DFT results

tetragonal GaSb$_2$O$_4$Br (#123) by DFT (r2SCAN) => volume of the conventional unit cell 119.3 Å³, number of atoms in the cell 8
orthorhombic ZnP (#61) by DFT (r2SCAN) => volume of the conventional unit cell (16 atoms) 274.7 Å³
orthorhombic CsKMgCdSb$_2$ (#25) by MACE-MPA-0 (machine-learned potential) => volume of the conventional unit cell 215.4 Å³, number of formula units Z 1
trigonal Ca$_{23}$PtSb$_8$(BO$_3$)$_8$ (#143) by r2SCANh => volume of the conventional unit cell 1174 Å³, number of atoms in the cell 64
orthorhombic TiNbFe (#74) by hybrid DFT (HSE06) => volume of the conventional unit cell 181.4 Å³, number of atoms in the cell 12
antigorite m = 17 (Mg$_{48}$Si$_{34}$O$_{85}$(OH)$_{62}$) by PBE0 => volume of the conventional unit cell 2951 Å³, number of atoms in the cell 291
cubic HfCrFeAl (#216) by DFT (r2SCAN) => volume of the conventional unit cell (16 atoms) 235.4 Å³, volume per atom 14.71 Å³
rhombohedral ScYAsBi (#160) by DFT (r2SCAN) => volume of the conventional unit cell (hexagonal axes) 308.9 Å³, number of formula units Z 3, volume per atom 25.74 Å³
cubic AuBC$_4$N$_4$ (#215) by ωB97X => volume of the conventional unit cell 190.8 Å³, number of formula units Z 1, volume per atom 19.08 Å³
AlNbO4 (Pmn21) by MACE-MPA-0 (machine-learned potential) => volume of the conventional unit cell (12 atoms) 165.2 Å³
rhombohedral MoB$_3$ (#166) by rMS-RPBEl => volume of the conventional unit cell (hexagonal axes, Z = 6) 204.4 Å³
hexagonal CaMg$_2$Te$_3$ (#194) by r2SCAN+rVV10 => volume of the conventional unit cell (12 atoms) 335.6 Å³
monoclinic Pb$_5$HgS$_6$ (#12) by hybrid DFT (HSE06) => volume of the conventional unit cell (Z = 2) 618.0 Å³
monoclinic Eu$_2$YbTaO$_6$ (#12) by DFT (r2SCAN) => volume of the conventional unit cell (Z = 2) 276.6 Å³
Mn3Fe2Ni (P3m1) by PET-OMat-S (machine-learned potential) => volume of the conventional unit cell (Z = 1) 65.58 Å³, volume per atom 10.93 Å³
triclinic TlGa$_{31}$O$_{48}$ (#1) by r2SCANh => volume of the conventional unit cell (80 atoms) 752.8 Å³
KCuO (I4/mmm) by DFT-PBEsol => volume of the conventional unit cell (24 atoms) 456.5 Å³, volume per atom 19.02 Å³
Hf3N4 (I-43d) by PET-OMAD-S (machine-learned potential) => volume of the conventional unit cell (Z = 4) 420.8 Å³
hexagonal Ti$_3$N (#182) by DFT (r2SCAN) => volume of the conventional unit cell 110.2 Å³, number of atoms in the cell 8
rhombohedral ZrHfSiN (#160) by DFT-PBEsol => volume of the conventional unit cell (hexagonal axes) 179.8 Å³, number of atoms in the cell 12, volume per atom 14.98 Å³
monoclinic Ge$_4$ScBi$_3$Te$_{10}$ (#6) by DFT-PBEsol => volume of the conventional unit cell (18 atoms) 551.5 Å³
monoclinic MoTe$_2$ by PBE+D3(BJ) => volume of the conventional unit cell (12 atoms) 288.4 Å³
CaPt5As (P4/mmm) by DFT (r2SCAN) => volume of the conventional unit cell 117.5 Å³, number of atoms in the cell 7
monoclinic Si$_6$CGe$_5$ (#8) by SevenNet-0 (machine-learned potential) => volume of the conventional unit cell 467.2 Å³, number of atoms in the cell 24
BiBr (C2/m) by MACE-MPA-0+D3(BJ) (machine-learned potential) => volume of the conventional unit cell 569.1 Å³, number of formula units Z 8
tetragonal Rb$_3$NbO$_8$ (#121) by DFT (r2SCAN) => volume of the conventional unit cell (Z = 2) 401.5 Å³
trigonal CaHg$_2$Bi$_2$ (#164) by DFT-PBEsol => volume of the conventional unit cell 149.2 Å³, number of atoms in the cell 5, volume per atom 29.85 Å³
2H-NiBaO3 (P6_3/mmc, no. 194) by PBE+U => volume of the conventional unit cell (Z = 2) 136.2 Å³
rock-salt MgS (Fm-3m) by DFT-PBEsol => volume of the conventional unit cell 139.0 Å³, number of formula units Z 4
tetragonal HfO$_2$ (#137) by PET-OMAD-S (machine-learned potential) => volume of the conventional unit cell 65.20 Å³, number of formula units Z 2
AlN (Fm-3m) by hybrid DFT (HSE06) => volume of the conventional unit cell 65.44 Å³, number of atoms in the cell 8, volume per atom 8.180 Å³
monoclinic CsNb$_3$SBr$_7$ (#14) by r2SCAN+rVV10 => volume of the conventional unit cell (48 atoms) 1304 Å³